r2SCAN meta-GGA gives alpha-strontium aluminate an elastic modulus c44 of 53.2 GPa, an elastic modulus c55 of 60.4 GPa, an elastic modulus c66 of 42.2 GPa, an elastic modulus c15 of 7.9 GPa, an elastic modulus c25 of -4.9 GPa and an elastic modulus c35 of -0.3 GPa.
r2SCAN meta-GGA gives monoclinic europium dicarbide [C2/c] an elastic modulus c11 of 95.5 GPa, an elastic modulus c12 of 27.9 GPa, an elastic modulus c13 of 23.4 GPa, an elastic modulus c22 of 88.0 GPa, an elastic modulus c23 of 53.8 GPa and an elastic modulus c33 of 80.4 GPa.